Computed values

At the LDA level, the (10-10) surface of Cs2PbCl6 in P-3m1 (18.9 Å film) (remark: doubtful: it includes the strain energy of another functional's geometry) shows a surface energy of 0.17 J/m2. According to r2SCAN+rVV10, a (1-20)-oriented triclinic BiZrO4 surface in P-1 has a surface energy of 1.06 J/m2. According to r2SCAN, the (3-1-21) surface of TiNbMoN3 in R3 has a surface energy of 3.10 J/m2. According to HSE06, a (110)-oriented tetragonal Pt3PdNi4 surface in P4mm (3.8 Å thick layer) (remark: doubtful: it includes the strain energy of another functional's geometry) has a surface energy of 1.81 J/m2. At the r2SCAN level, a (112)-oriented tetragonal Cu4MnSe4 surface in I-42m shows a surface energy of 0.40 J/m2. According to r2SCAN+rVV10, the (010) surface of Sr2Sn(Se4)(OH)6·6H2O in P-1 (ending in H over half a plane of O and H) has a surface energy of 0.32 J/m2. At the r2SCAN+rVV10 level, the (010) surface of NaInI4 in P21/c (ending in 2 I (out of 3 I) over I, In, I (out of 3 I) and 2 Na) shows a surface energy of 0.13 J/m2. At the r2SCAN level, the (001) surface of BaPb3O in P4/nmm shows a surface energy of 0.21 J/m2. According to r2SCAN, a (10-12)-oriented hexagonal NbZn2 surface in P63/mmc has a surface energy of 2.19 J/m2. According to r2SCAN, a (100)-oriented cubic Y3Ga3Al2O12 surface in Ia-3d (remark: may be polar) has a surface energy of 1.78 J/m2. At the r2SCAN level, the (11-20) surface of NdNiIn in P-62m (no spin) shows a surface energy of 1.20 J/m2. At the PBEsol level, a (111)-oriented monoclinic ordered Ba1.5Sr0.5Si surface in P21/m shows a surface energy of 0.54 J/m2. At the r2SCAN+rVV10 level, a (110)-oriented chalcopyrite CuGaTe2 surface in I-42d shows a surface energy of 0.50 J/m2. At the r2SCAN level, a (112)-oriented orthorhombic Ba3Ag4Cd4 surface in Immm shows a surface energy of 0.54 J/m2. According to HSE06, a (100)-oriented monoclinic K2SnBr4 surface in C2/m (12.4 Å thick layer) has a surface energy of 0.08 J/m2. According to r2SCAN, a (021)-oriented orthorhombic Sc3Te surface in Cmcm (outermost layer Sc, subsurface ScTe) has a surface energy of 1.01 J/m2.